First-principles data

When C7H14Cl2O3 (Pmn21) is calculated with HSE06 hybrid DFT, the calculated minimum direct energy gap is 6.80 eV and the calculated band gap including spin-orbit coupling is 6.43 eV.